First-principles data

AuO in C2/c, #15 by DFT (r2SCAN) -> lattice constant a 13.03 Å, lattice constant b 3.833 Å, lattice constant c 5.606 Å